Calculated properties

4H-carborundum, boron-oxygen pair (B_Si–O_C) by HSE06 (remark: shallow levels aren't counted) -> highest stable charge state q_max 1 e, minimum stable defect charge q 0 e